Ga2Al2PSb3 [Fmm2] / DFT-PBEsol / volume of the unit cell: 845.4 Å³ / number of formula units Z: 4 / volume per atom: 26.42 Å³
BaAg2Ga [R-3m] / DFT-r2SCAN / volume of the unit cell (hexagonal axes): 318.7 Å³ / number of formula units Z: 3
V2AlC [R-3m] / AM05 / volume of the unit cell (hexagonal axes): 143.1 Å³ / number of formula units Z: 3
Ni6InBi [Pmm2] / DFT (LDA) / volume of the unit cell (Z = 1): 100.3 Å³
AgCuBr6 [P312] / DFT-PBEsol / volume of the unit cell: 193.1 Å³ / number of atoms in the cell: 8
PtTe15O48 [R-3] / r2SCANh / volume of the unit cell (hexagonal axes, Z = 3): 2181 Å³
AgPSe [Pnma] / SOGGA / volume of the unit cell (Z = 4): 258.9 Å³
Mg3CuO4 [Pm-3m] / MACE-MPA-0 (machine-learned potential) / volume of the unit cell: 76.73 Å³ / number of atoms in the cell: 8 / volume per atom: 9.591 Å³
scandium orthotantalate [C2/c] / DFT-r2SCAN / volume of the unit cell (Z = 4): 264.0 Å³ / volume per atom: 11.00 Å³
TlSrBr2Cl [Cmcm] / r2SCAN+rVV10 / volume of the unit cell: 662.0 Å³ / number of formula units Z: 4
Sc2GeS4 [R-3m] / PET-OMat-S+D3(BJ) (machine-learned potential) / volume of the unit cell (hexagonal axes, 21 atoms): 465.4 Å³ / volume per atom: 22.16 Å³
Ba2YAlO5 [Imma] / DFT-PBEsol / volume of the unit cell (36 atoms): 569.6 Å³
ZrMoN2 [P-6] / DFT-r2SCAN / volume of the unit cell (Z = 3): 141.0 Å³
Ni2AuSn4 [R-3m] / DFT-PBEsol / volume of the unit cell (hexagonal axes, 21 atoms): 407.9 Å³
Pt2SeO5 [P3m1] / r2SCAN+rVV10 / volume of the unit cell: 110.5 Å³ / number of atoms in the cell: 8 / volume per atom: 13.81 Å³
YHfPt4Ge2 [P-6m2] / DFT-PBEsol / volume of the unit cell (8 atoms): 140.1 Å³